HSE06 predicts that Al-site Co (Co_Al) in a-Al₅₀N₅₀ (remark: this method missed its lab check in oxides; a learned potential made the glass) has a standard deviation of the vertical +1 → 0 trap level above the valence band edge, taken over sites of 0.93 eV, a standard deviation of the vertical 0 → -1 trap level above the valence band edge, taken over sites of 0.35 eV, a standard deviation of the vertical -1 → 0 trap level above the valence band edge, taken over sites of 0.22 eV and a standard deviation of the vertical -2 → -1 trap level above the valence band edge, taken over sites of 0.39 eV.
HSE06 predicts that Si-site C (C_Si) in a-O₆₆.₆₇Zr₁₆.₆₇Si₁₆.₆₇ (remark: this method missed its lab check; a learned potential made the glass) has a standard deviation of the vertical -2 → -1 trap level above the valence band edge, taken over sites of 0.26 eV.
HSE06 gives Al-site Y (Y_Al) in a-O₆₀Al₄₀ (remark: this method missed its lab check; a learned potential made the glass) a standard deviation of the vertical +1 → 0 trap level above the valence band edge, taken over sites of 0.86 eV.
HSE06 predicts that a vacancy on the O site (V_O) in a-O₇₁.₄₃Ta₂₈.₅₇ (remark: this method missed its lab check; a learned potential made the glass) has a standard deviation of the vertical +1 → +2 trap level above the valence band edge, taken over sites of 0.45 eV, a standard deviation of the vertical 0 → +1 trap level above the valence band edge, taken over sites of 0.52 eV, a standard deviation of the vertical -1 → 0 trap level above the valence band edge, taken over sites of 0.34 eV and a standard deviation of the vertical -2 → -1 trap level above the valence band edge, taken over sites of 0.42 eV.